First-principles data

- CuPt-type InAlP2: PBE+D3(BJ) conventional cell volume (hexagonal axes) 274.6 Å³, number of atoms in the cell 12
- Ag2Co2TeO6 (C2/m): r2SCAN conventional cell volume 304.7 Å³, number of formula units Z 2, volume per atom 13.85 Å³
- wurtzite BeS: r2SCAN conventional cell volume 57.96 Å³, number of formula units Z 2, volume per atom 14.49 Å³
- RaN2 (C2/c): PBEsol conventional cell volume 232.5 Å³, number of formula units Z 4